Simulation summary

We ran r2SCAN+U+rVV10 on the strontium lead manganese chloride SrPbMn₂Cl₈ (space group I-4m2, No. 119) and found that its Vzz at the Sr nucleus is 2.20 ×10²¹ V/m², its η of the EFG at Sr is 0.00, its Sr NQCC (absolute value) is 16.2 MHz, its highest-frequency Sr NQR line is 2.71 MHz, its Vzz at the Pb nucleus is 6.19 ×10²¹ V/m² and its η of the EFG at Pb is 0.00.
When the rubidium cerium mercury selenide RbCeHgSe₃ (space group Cmcm, No. 63) is calculated with r2SCAN+rVV10, the Vzz at the Rb nucleus is -0.43 ×10²¹ V/m², the η of the EFG at Rb is 0.71, the Rb NQCC (absolute value) is 1.40 MHz and the highest-frequency Rb NQR line is 0.759 MHz.
When AcZnAsO (space group P4/nmm, No. 129) is calculated with r²SCAN, the Vzz at the As nucleus is -2.09 ×10²¹ V/m², the η of the EFG at As is 0.00, the As NQCC (absolute value) is 15.7 MHz, the highest-frequency As NQR line is 7.84 MHz, the Vzz at the O nucleus is 0.69 ×10²¹ V/m² and the η of the EFG at O is 0.00.
When the La-Fe-Bi compound La₁₂Fe₆Bi (space group Im-3, No. 204) is calculated with r²SCAN, the Vzz at the La nucleus is -11.0 ×10²¹ V/m², the η of the EFG at La is 0.16, the La NQCC (absolute value) is 54.8 MHz, the highest-frequency La NQR line is 11.7 MHz, the Vzz at the Fe nucleus is -4.63 ×10²¹ V/m² and the η of the EFG at Fe is 0.83.
We ran r²SCAN on the magnesium hafnium sulfide Mg₂HfS₄ (space group P4₁22, No. 91) and found that its Vzz at the Hf nucleus is -1.75 ×10²¹ V/m², its η of the EFG at Hf is 0.72, its Hf NQCC (absolute value) is 143 MHz and its highest-frequency Hf NQR line is 28.9 MHz.
When the cesium palladium sulfide Cs₂Pd₃S₄ (space group Fmmm, No. 69) is calculated with r2SCAN+rVV10, the Vzz at the Cs nucleus is -6.22 ×10²¹ V/m², the η of the EFG at Cs is 0.07, the Cs NQCC (absolute value) is 0.516 MHz, the highest-frequency Cs NQR line is 0.111 MHz, the Vzz at the S nucleus is -1.66 ×10²¹ V/m² and the η of the EFG at S is 0.32.
When the Ru-Pt-Al compound RuPt₂Al₃ (space group P4/mmm, No. 123) is calculated with r²SCAN, the Vzz at the Ru nucleus is 1.01 ×10²¹ V/m², the η of the EFG at Ru is 0.00, the Ru NQCC (absolute value) is 11.2 MHz and the highest-frequency Ru NQR line is 3.37 MHz.
We ran r²SCAN on K₂(H₆TeO₆)(SeO₄) (potassium selenate tellurate) (space group C2/c, No. 15) and found that its Vzz at the Se nucleus is -0.89 ×10²¹ V/m² and its η of the EFG at Se is 0.73.
When the barium magnesium zinc silicide BaMgZn₂Si₂ (space group P-3m1, No. 164) is calculated with r²SCAN, the Vzz at the Si nucleus is 0.11 ×10²¹ V/m² and the η of the EFG at Si is 0.00.
We ran r2SCAN+rVV10 on the cesium ytterbium chloride CsYbCl₃ (space group Pm-3m, No. 221) and found that its Vzz at the Cs nucleus is 0.00 ×10²¹ V/m², its Vzz at the Yb nucleus is 0.00 ×10²¹ V/m², its Vzz at the Cl nucleus is 3.12 ×10²¹ V/m², its η of the EFG at Cl is 0.00, its Cl NQCC (absolute value) is 6.16 MHz and its highest-frequency Cl NQR line is 3.08 MHz.
When the Zr-Ni-Ga compound ZrNiGa₅ (space group P4/mmm, No. 123) is calculated with r²SCAN, the Vzz at the Zr nucleus is -2.81 ×10²¹ V/m², the η of the EFG at Zr is 0.00, the Zr NQCC (absolute value) is 12.0 MHz, the highest-frequency Zr NQR line is 3.59 MHz, the Vzz at the Ni nucleus is 0.14 ×10²¹ V/m² and the η of the EFG at Ni is 0.00.
When Rb2Pb2Se2S (space group C2/m) is calculated with r2SCAN+rVV10, the Vzz at the Rb nucleus is 5.83 ×10²¹ V/m², the η of the EFG at Rb is 0.56, the Rb NQCC (absolute value) is 18.8 MHz, the highest-frequency Rb NQR line is 9.88 MHz, the Vzz at the Pb nucleus is 24.1 ×10²¹ V/m² and the η of the EFG at Pb is 0.59.
When the La-Pd-Sn compound La₃Pd₂Sn₄ (space group C2/m, No. 12) is calculated with r²SCAN, the Vzz at the Pd nucleus is 1.47 ×10²¹ V/m², the η of the EFG at Pd is 0.61, the Pd NQCC (absolute value) is 23.4 MHz and the highest-frequency Pd NQR line is 6.61 MHz.
When the Ti-Nb-Fe compound Ti₃NbFe₄ (space group P4/mmm, No. 123) is calculated with r²SCAN, the Vzz at the Nb nucleus is 0.35 ×10²¹ V/m², the η of the EFG at Nb is 0.00, the Nb NQCC (absolute value) is 2.74 MHz and the highest-frequency Nb NQR line is 0.456 MHz.
We ran r²SCAN on CaLa2Ir (space group R-3m) and found that its Vzz at the Ca nucleus is 0.17 ×10²¹ V/m², its η of the EFG at Ca is 0.00, its Ca NQCC (absolute value) is 0.169 MHz and its highest-frequency Ca NQR line is 0.036 MHz.
When Y₈Sn₃AsTe₄ (space group R-3m, No. 166) is calculated with r2SCAN+rVV10, the Vzz at the Sn nucleus is 1.21 ×10²¹ V/m², the η of the EFG at Sn is 0.53, the Vzz at the As nucleus is 1.84 ×10²¹ V/m², the η of the EFG at As is 0.00, the As NQCC (absolute value) is 13.8 MHz and the highest-frequency As NQR line is 6.91 MHz.
When the rubidium plutonium tantalum oxide Rb₂PuTa₂O₇ (space group I4/mmm, No. 139) is calculated with r2SCAN+U, the Vzz at the Rb nucleus is 3.02 ×10²¹ V/m², the η of the EFG at Rb is 0.07, the Rb NQCC (absolute value) is 9.75 MHz, the highest-frequency Rb NQR line is 4.88 MHz, the Vzz at the Ta nucleus is -20.3 ×10²¹ V/m² and the η of the EFG at Ta is 0.19.
When the calcium palladium germanide CaPd₂Ge₂ (space group I4/mmm, No. 139) is calculated with r²SCAN, the Vzz at the Ca nucleus is -0.62 ×10²¹ V/m², the η of the EFG at Ca is 0.00, the Ca NQCC (absolute value) is 0.609 MHz, the highest-frequency Ca NQR line is 0.131 MHz, the Vzz at the Ge nucleus is 4.01 ×10²¹ V/m² and the η of the EFG at Ge is 0.00.
We ran r2SCAN+rVV10 on the copper palladium sulfide CuPdS₆ (space group P-1, No. 2) and found that its Vzz at the Cu nucleus is -1.69 ×10²¹ V/m², its η of the EFG at Cu is 0.52, its Cu NQCC (absolute value) is 8.98 MHz and its highest-frequency Cu NQR line is 4.69 MHz.
When the yttrium nickel aluminum germanide Y₃NiAl₃Ge₂ (space group P-62m, No. 189) is calculated with r²SCAN, the Vzz at the Y nucleus is -1.14 ×10²¹ V/m², the η of the EFG at Y is 0.53, the Vzz at the Ni nucleus is 1.74 ×10²¹ V/m², the η of the EFG at Ni is 0.00, the Ni NQCC (absolute value) is 6.82 MHz and the highest-frequency Ni NQR line is 3.41 MHz.
We ran r²SCAN on the Dy-Pt-Sn compound DyPtSn (space group P-62m, No. 189) and found that its Vzz at the Sn nucleus is 7.96 ×10²¹ V/m² and its η of the EFG at Sn is 0.54.
We ran r2SCAN+rVV10 on Na2BeGeTe4 (space group I-4) and found that its Vzz at the Be nucleus is 0.22 ×10²¹ V/m², its η of the EFG at Be is 0.00, its Be NQCC (absolute value) is 0.276 MHz, its highest-frequency Be NQR line is 0.138 MHz, its Vzz at the Ge nucleus is 2.00 ×10²¹ V/m² and its η of the EFG at Ge is 0.00.
When Ni3Cu (space group Pmm2) is calculated with r²SCAN, the Vzz at the Cu nucleus is 0.77 ×10²¹ V/m², the η of the EFG at Cu is 0.51, the Cu NQCC (absolute value) is 4.10 MHz and the highest-frequency Cu NQR line is 2.13 MHz.
When the Pt-Pb-Bi compound PtPb₃Bi (space group P4₂/mnm, No. 136) is calculated with r2SCAN+rVV10, the Vzz at the Bi nucleus is 7.55 ×10²¹ V/m², the Bi NQCC (absolute value) is 77.1 MHz and the highest-frequency Bi NQR line is 12.8 MHz.
We ran r2SCAN+rVV10 on RaSrSiS₄ (space group P2₁/m, No. 11) and found that its Vzz at the Si nucleus is 0.22 ×10²¹ V/m² and its η of the EFG at Si is 0.37.
When ZrGe (zirconium monogermanide) (space group Cmcm, No. 63) is calculated with r²SCAN, the Vzz at the Zr nucleus is -1.40 ×10²¹ V/m², the η of the EFG at Zr is 0.41, the Zr NQCC (absolute value) is 5.95 MHz, the highest-frequency Zr NQR line is 1.73 MHz, the Vzz at the Ge nucleus is -6.83 ×10²¹ V/m² and the η of the EFG at Ge is 0.37.
When BaAuSF (space group Cmme, No. 67) is calculated with r²SCAN, the Vzz at the Ba nucleus is -4.15 ×10²¹ V/m², the η of the EFG at Ba is 0.24, the Ba NQCC (absolute value) is 23.7 MHz, the highest-frequency Ba NQR line is 12.0 MHz, the Vzz at the S nucleus is -12.0 ×10²¹ V/m² and the η of the EFG at S is 0.05.
We ran r2SCAN+rVV10 on the niobium iridium selenide Nb₂IrSe₆ (space group C2/m, No. 12) and found that its Vzz at the Nb nucleus is -8.82 ×10²¹ V/m², its η of the EFG at Nb is 0.52, its Nb NQCC (absolute value) is 68.2 MHz and its highest-frequency Nb NQR line is 11.1 MHz.
When La6CS5 (space group C2/m) is calculated with r²SCAN, the Vzz at the C nucleus is 0.02 ×10²¹ V/m².
When Sc₂MgCBi (space group P4/mmm, No. 123) is calculated with r²SCAN, the Vzz at the Sc nucleus is -12.1 ×10²¹ V/m², the η of the EFG at Sc is 0.17, the Sc NQCC (absolute value) is 64.6 MHz, the highest-frequency Sc NQR line is 13.8 MHz, the Vzz at the Mg nucleus is -4.68 ×10²¹ V/m² and the η of the EFG at Mg is 0.00.
When C₁₈H₁₆CdN₁₄O₂ (space group P-1, No. 2) is calculated with r2SCAN+rVV10, the Vzz at the Cd nucleus is 6.22 ×10²¹ V/m², the η of the EFG at Cd is 0.41, the Vzz at the O nucleus is -12.5 ×10²¹ V/m², the η of the EFG at O is 0.76, the O NQCC (absolute value) is 7.76 MHz and the highest-frequency O NQR line is 2.13 MHz.
When the Nb-In compound Nb₅In (space group P4/mmm, No. 123) is calculated with r²SCAN, the Vzz at the In nucleus is -5.68 ×10²¹ V/m², the η of the EFG at In is 0.00, the In NQCC (absolute value) is 106 MHz and the highest-frequency In NQR line is 17.7 MHz.